Q: What does DFT-r2SCAN give for TaRhGe (space group F-43m) (at 600 K)?
A: The 50% thermal conductivity accumulation frequency is 77 cm-1 and the 90% thermal conductivity accumulation frequency is 162 cm-1.

Task: estimate the HSE06 + SOC result for the junction between InP0.0625As0.9375 and Ga0.9375In0.0625Sb, strained to GaSb (001).
Answer: conduction band discontinuity ΔEc (positive if higher in Ga0.9375In0.0625Sb) 0.799 eV, valence band discontinuity ΔEv (positive if higher in InP0.0625As0.9375) -0.603 eV, computed bandgap of InP0.0625As0.9375 0.303 eV and computed bandgap of Ga0.9375In0.0625Sb 0.499 eV